{"formula": "monoclinic Al11CrLa", "sg": "C2/m", "xc": "r2SCAN meta-GGA", "nearest neighbours (Al–Al) [Å]": 2.63, "nearest neighbours (Cr–Al) [Å]": 2.63, "nearest neighbours (La–Al) [Å]": 3.29}
{"formula": "orthorhombic Ba2BiSbZn", "sg": "Cmc21", "case": "free holes", "xc": "HSE06+SOC", "highest power factor over relaxation time (with a coefficient of at least 100 microvolt per K, 300 K) [×10¹⁰ W/(m K² s)]": 2.6}
{"formula": "Ba3V2O8", "sg": "R-3m", "expt.": "density = 5.14 g/cm³", "xc": "r2SCAN meta-GGA", "density [g/cm³]": 5.16, "energy above competing phases [meV/atom]": -141, "cohesive energy [eV/atom]": 6.08}
{"formula": "Cd2SeTe", "sg": "Cm", "case": "(010) surface, 8.9 Å film", "xc": "DFT (PBEsol)", "surface energy [J/m2]": 0.2}
{"formula": "orthorhombic In2Se4Sr", "sg": "Fddd", "case": "Se_In defect, 32h position, fractional coordinates 0.09, 0.0, 0.95, optimal growth conditions for forming this defect", "xc": "r2SCAN+rVV10 with HSE06 band edges", "remark": "further charges may be stable", "formation energy with Fermi level at valence band top (charge +3) [eV]": 0.21, "formation energy with Fermi level at valence band top (charge +2) [eV]": 0.34, "formation energy with Fermi level at valence band top (charge +1) [eV]": 0.44, "formation energy with Fermi level at valence band top (charge 0) [eV]": 1.45, "formation energy with Fermi level at valence band top (charge -1) [eV]": 2.60, "formation energy with Fermi level at valence band top (charge -2) [eV]": 4.89}
{"formula": "rhombohedral At2Eu2Se", "sg": "R-3m", "xc": "r2SCAN+rVV10 shifted to the HSE06 gap", "refractive index at 589 nm (across c)": 2.44, "refractive index at 589 nm (along c)": 2.58}
{"formula": "Ba5Sr5Bi6", "sg": "Amm2", "xc": "r2SCAN+rVV10", "net spin moment (with spin-orbit coupling) [μB per formula unit]": 1.96}
{"formula": "orthorhombic AsCo2NSr", "sg": "Cmcm", "xc": "r2SCAN meta-GGA", "bulk modulus [GPa]": 95}